Simulation summary

We ran HSE06+D3 on As1 O4 P1 (space group #62) and found that its volume of the unit cell (Z = 4) is 298.6 Å³ and its volume per atom is 12.44 Å³.
We ran WC on CuAu-ordered GaAlN2 and found that its unit cell volume (4 atoms) is 44.66 Å³.
We ran r2SCAN on In1 Pd1 Sn1 (space group #69) and found that its unit cell volume is 493.4 Å³ and its number of atoms in the cell is 24.
When Cd3Mg2ZnSe5Te (space group Cm) is calculated with PET-MAD-S 1.6+D3(BJ) (machine-learned potential), the conventional cell volume (Z = 2) is 659.2 Å³.
We ran SCAN on CsCuC2 (space group P4/mmm) and found that its cell volume (4 atoms) is 112.2 Å³.
When Li2BaMgAsPO8 (space group P3) is calculated with MACE-MPA-0 (machine-learned potential), the unit-cell volume is 168.4 Å³ and the number of formula units Z is 1.
When La1 Rh1 Sc1 Si2 (space group #119) is calculated with PBEsol, the unit-cell volume (Z = 2) is 189.9 Å³ and the volume per atom is 18.99 Å³.
We ran r2SCAN+rVV10 on Hg2 S3 Zn1 (space group #36) and found that its conventional cell volume (24 atoms) is 558.2 Å³.
When Ba1 Pd1 Te1 (space group #198) is calculated with r2SCAN, the unit cell volume is 366.8 Å³ and the number of formula units Z is 4.
When Sc5Ga3 (space group P63/mcm) is calculated with r2SCAN, the volume of the unit cell is 335.7 Å³, the number of formula units Z is 2 and the volume per atom is 20.98 Å³.
We ran MS1 on Co3 Re1 (space group #194) (remark: doubtful) and found that its unit cell volume (Z = 2) is 88.94 Å³ and its volume per atom is 11.12 Å³.
When Au1 Mg1 Pt2 (space group #123) is calculated with r2SCAN, the volume of the unit cell (4 atoms) is 63.20 Å³.
When Fe2 Ni3 Pt1 (space group #123) is calculated with SevenNet-l3i5 (machine-learned potential), the unit cell volume is 72.17 Å³ and the number of atoms in the cell is 6.
We ran MEAM (force field) on B20 PtAl (space group P213) and found that its unit-cell volume (8 atoms) is 116.0 Å³.
When In3 Sn1 Zn2 (space group #115) is calculated with r2SCAN, the unit cell volume is 142.3 Å³ and the number of atoms in the cell is 6.
We ran r2SCAN+rVV10 on Cl3 Nb1 O1 (space group #113) and found that its unit-cell volume (Z = 4) is 455.8 Å³.